DFT results

Calculations on holes in X2-Y2SiO5 in C2/c with HSE06 + spin-orbit coupling yield a Seebeck coefficient at 900 K (doping 1e+18 per cm³) of 781 μV/K, a Seebeck coefficient at 900 K (doping 1e+19 per cm³) of 582 μV/K, a Seebeck coefficient at 900 K (doping 1e+20 per cm³) of 384 μV/K and a Seebeck coefficient at 900 K (doping 1e+21 per cm³) of 183 μV/K. With HSE06 + spin-orbit coupling, we obtain for electrons in Al4GeS7 in #31 a Seebeck coefficient at 900 K (doping 1e+18 per cm³) of -730 μV/K, a Seebeck coefficient at 900 K (doping 1e+19 per cm³) of -532 μV/K, a Seebeck coefficient at 900 K (doping 1e+20 per cm³) of -335 μV/K and a Seebeck coefficient at 900 K (doping 1e+21 per cm³) of -149 μV/K.